First-principles data

## Ti$_{2}$Mn$_{3}$Ge in No. 194
PBEsol+DMFT at 600 K with a fixed double counting results
minimum of the magnetic-ion character at the VBM and at the CBM (DMFT, 0 if gapless or if the gap is set by a wide band): 0.00 %
DMFT lasting moment m averaged over the Mn sites: 1.08 Bohr magnetons

## FeGa$_{2}$Se$_{4}$ in No. 111
r2SCAN+DMFT at 600 K with a fixed double counting results
minimum of the magnetic-ion character at the VBM and at the CBM (DMFT, 0 if gapless or if the gap is set by a wide band): 34 %
DMFT lasting moment m averaged over the Fe sites: 3.44 Bohr magnetons

## Mn$_{3}$Fe$_{2}$Si$_{3}$ in No. 193, j: 0.95, double counting: fixed, kelvin: 600
r2SCAN+DMFT at 600 K with J = 0.95 eV and a fixed double counting results
minimum of the magnetic-ion character at the VBM and at the CBM (DMFT, 0 if gapless or if the gap is set by a wide band): 0.00 %

## Cr3RhN in Pm-3m
PBEsol+DMFT at 600 K with a fixed double counting results
minimum of the magnetic-ion character at the VBM and at the CBM (DMFT, 0 if gapless or if the gap is set by a wide band): 0.00 %

## Ca$_{2}$NiRh$_{5}$B$_{2}$ in No. 127, double counting: fixed, bands: r2scan, kelvin: 600
r2SCAN+DMFT at 600 K with a fixed double counting results
minimum of the magnetic-ion character at the VBM and at the CBM (DMFT, 0 if gapless or if the gap is set by a wide band): 0.00 %

## MgNbO3 in R3c, double counting: following, bands: r2scan, kelvin: 600
r2SCAN+DMFT at 600 K results
minimum of the magnetic-ion character at the VBM and at the CBM (DMFT, 0 if gapless or if the gap is set by a wide band): 0.00 %

## Fe$_{2}$Co$_{13}$ in No. 139, double counting: fixed, bands: r2scan, kelvin: 600
r2SCAN+DMFT at 600 K with a fixed double counting results
minimum of the magnetic-ion character at the VBM and at the CBM (DMFT, 0 if gapless or if the gap is set by a wide band): 0.00 %
DMFT lasting moment m averaged over the Fe sites: 2.32 Bohr magnetons

## HfMoMn$_{4}$ in No. 216, double counting: fixed, bands: pbesol, kelvin: 600
PBEsol+DMFT at 600 K with a fixed double counting results
minimum of the magnetic-ion character at the VBM and at the CBM (DMFT, 0 if gapless or if the gap is set by a wide band): 0.00 %

## La4Cu3MoO12 in P21/m
r2SCAN+DMFT at 600 K results
minimum of the magnetic-ion character at the VBM and at the CBM (DMFT, 0 if gapless or if the gap is set by a wide band): 12 %

## Sr$_{2}$Fe$_{2}$Sn$_{2}$N in No. 12
r2SCAN+DMFT at 600 K with a fixed double counting results
minimum of the magnetic-ion character at the VBM and at the CBM (DMFT, 0 if gapless or if the gap is set by a wide band): 0.00 %
DMFT lasting moment m averaged over the Fe sites: 1.01 Bohr magnetons

## Mn$_{4}$NH$_{3}$ in No. 221, double counting: fixed, bands: pbesol, kelvin: 600
PBEsol+DMFT at 600 K with a fixed double counting results
minimum of the magnetic-ion character at the VBM and at the CBM (DMFT, 0 if gapless or if the gap is set by a wide band): 0.00 %
DMFT lasting moment m averaged over the Mn sites: 2.66 Bohr magnetons

## CaCo$_{3}$Si$_{2}$ in No. 74, u: 7.9, double counting: fixed, bands: r2scan, kelvin: 600
r2SCAN+DMFT at 600 K with U = 7.9 eV and a fixed double counting results
minimum of the magnetic-ion character at the VBM and at the CBM (DMFT, 0 if gapless or if the gap is set by a wide band): 0.00 %

## TiVRu$_{4}$Ge$_{2}$ in No. 166, double counting: fixed, bands: r2scan, kelvin: 600
r2SCAN+DMFT at 600 K with a fixed double counting results
minimum of the magnetic-ion character at the VBM and at the CBM (DMFT, 0 if gapless or if the gap is set by a wide band): 0.00 %

## VAs in No. 63, double counting: fixed, kelvin: 600
PBEsol+DMFT at 600 K with a fixed double counting results
minimum of the magnetic-ion character at the VBM and at the CBM (DMFT, 0 if gapless or if the gap is set by a wide band): 0.00 %

## TcO$_{3}$ in No. 221
PBEsol+DMFT at 600 K results
minimum of the magnetic-ion character at the VBM and at the CBM (DMFT, 0 if gapless or if the gap is set by a wide band): 0.00 %

## cubic perovskite SrCrO$_{3}$ in No. 221, double counting: following, bands: pbesol, kelvin: 600
PBEsol+DMFT at 600 K results
minimum of the magnetic-ion character at the VBM and at the CBM (DMFT, 0 if gapless or if the gap is set by a wide band): 0.00 %

## Li3MnNb4O12 in P1
PBEsol+DMFT at 600 K results
minimum of the magnetic-ion character at the VBM and at the CBM (DMFT, 0 if gapless or if the gap is set by a wide band): 0.00 %

## Ti$_{2}$CuSb$_{3}$ in No. 115, double counting: fixed, bands: pbesol, kelvin: 600
PBEsol+DMFT at 600 K with no U on the anions and a fixed double counting results
minimum of the magnetic-ion character at the VBM and at the CBM (DMFT, 0 if gapless or if the gap is set by a wide band): 0.00 %

## TiMn$_{2}$N in No. 139, double counting: fixed, bands: r2scan, kelvin: 600
r2SCAN+DMFT at 600 K with a fixed double counting results
minimum of the magnetic-ion character at the VBM and at the CBM (DMFT, 0 if gapless or if the gap is set by a wide band): 0.00 %

## Y$_{6}$Co$_{13}$Cu$_{5}$ in No. 166, double counting: fixed, bands: r2scan, kelvin: 600
r2SCAN+DMFT at 600 K with a fixed double counting results
minimum of the magnetic-ion character at the VBM and at the CBM (DMFT, 0 if gapless or if the gap is set by a wide band): 0.00 %

## Rb$_{3}$FeO$_{3}$ in No. 12, double counting: following, kelvin: 600
PBEsol+DMFT at 600 K results
minimum of the magnetic-ion character at the VBM and at the CBM (DMFT, 0 if gapless or if the gap is set by a wide band): 0.00 %

## Cr$_{6}$PdGa$_{4}$ in No. 123, double counting: fixed, bands: pbesol, kelvin: 600
PBEsol+DMFT at 600 K with a fixed double counting results
minimum of the magnetic-ion character at the VBM and at the CBM (DMFT, 0 if gapless or if the gap is set by a wide band): 0.00 %

## Cu8In6RhSnO16 in R-3m, double counting: following, bands: pbesol, kelvin: 600
PBEsol+DMFT at 600 K results
minimum of the magnetic-ion character at the VBM and at the CBM (DMFT, 0 if gapless or if the gap is set by a wide band): 0.00 %

## CsNiO$_{2}$ in No. 64, double counting: fixed, bands: pbesol, kelvin: 600
PBEsol+DMFT at 600 K with a fixed double counting results
minimum of the magnetic-ion character at the VBM and at the CBM (DMFT, 0 if gapless or if the gap is set by a wide band): 0.00 %